crystal, symmetry, system, method, remark, result
Ta5C4, "I4/m, no. 87", -, r2SCAN, -, theoretical electronic band gap 0.0 eV
Ga8As7N, "F-43m, no. 216", -, r2SCAN, -, average volume per atom 21 Å^3/atom
Al4N3P, "P-43m, no. 215", under biaxial strain of +0.75% in the (001) plane, LDA, -, total energy per atom referenced to zero strain 0.855 meV/atom; average of the two in-plane principal stresses (tension taken as positive) 1.594 GPa
C18H32CdN6O8, C2, "O vacancy, site 4c at 0.04 0.62 0.17, in equilibrium with the phases into which the crystal would decompose", r2SCAN+rVV10 with HSE06 band edges, -, energy of defect formation with the Fermi level at the gap centre 1.95 eV
AgVGe, "P4/nmm, no. 129", -, SevenNet-l3i5 (machine-learned potential), -, softest optical mode frequency at q = 0 (negative if unstable) 64.10 cm-1
SnGeSe4, "C2/m, no. 12", "+1.5% biaxial strain in (100), no Poisson relaxation", PET-OMAD-S+D3(BJ) (machine-learned potential), doubtful: it relaxed to a cell whose proportions differ from the given one's by over 8%; without LO-TO splitting, ω_max(Γ) 245 cm-1
Mg2Rh2Al, "P4/mbm, no. 127", -, r2SCAN, -, hyperbolic window width 0.19 eV; mean interband ε″ (800–2500 nm) 12
Ru6Si, "P21/m, no. 11", -, r2SCAN, -, formation energy -0.1 eV/atom
YZrGe4, Amm2, -, r2SCAN, -, per-atom electron population of the occupied Y(4d) states 2.2; occupied Y 4d band center relative to the Fermi level -2.54 eV; per-atom electron population of the occupied Zr(4d) states 3.1; occupied Zr 4d band center relative to the Fermi level -2.38 eV; per-atom electron population of the occupied Ge(4s) states 1.4; occupied Ge 4s band center relative to the Fermi level -8.51 eV
HfSbTe, "Immm, no. 71", -, WC+SOC, -, density of states within about 0.2 eV of the Fermi energy 0.127 states/eV per atom
ZnSe2, "Fm-3m, no. 225", -, LDA, -, density of states within about 0.2 eV of the Fermi energy 0.579 states/eV per atom; average Fermi velocity 8.871 10⁵ m/s
Pd6AgZn2, "Fmmm, no. 69", -, PET-OMAD-S (machine-learned potential), without LO-TO splitting, ω_max(Γ) 215 cm-1